ClGdMoO4 (C2/m), Mössbauer signal from 155Gd nuclei by r2SCAN meta-GGA => isomer shift against a source in SmPd3 (Gd) 0.59 mm/s, quadrupole coupling (Gd) 2.94 mm/s, field gradient Vzz (Gd) 6.67 ×10²¹ V/m², field gradient's asymmetry (Gd) 0.45